Simulation summary

monoclinic Au4GaSn (C2/m)
functional: DFT (r2SCAN)
Sn 5s orbital occupancy per atom: 1.6
normalized first moment of the occupied Sn 5s projected density of states about EF: -7.45 eV
Sn 5p orbital occupancy per atom: 2.8
normalized first moment of the occupied Sn 5p projected density of states about EF: -3.71 eV

monoclinic Ca8In2Ga (C2/m)
functional: DFT (r2SCAN)
zz component of the In electric-field-gradient tensor in its principal axis system: -7.22 ×10²¹ V/m²
ηQ(In): 0.62
magnitude of the In quadrupole coupling constant: 135 MHz
max. NQR freq. (In): 21.7 MHz
zz component of the Ga electric-field-gradient tensor in its principal axis system: 2.67 ×10²¹ V/m²

monoclinic BaSr2Sn3O9 (C2)
functional: r2SCAN + SOC
spin splitting of the valence band: 0.00 meV
conduction-band spin splitting Δc: 0.00 meV

rhombohedral Pb2TmSbO6 (R-3)
functional: DFT (r2SCAN)
strongest IR peak position: 307 cm-1
integrated IR intensity (strongest peak): 2113 km/mol
total infrared intensity: 9386 km/mol
wavenumber of the highest-lying longitudinal polar phonon: 683 cm-1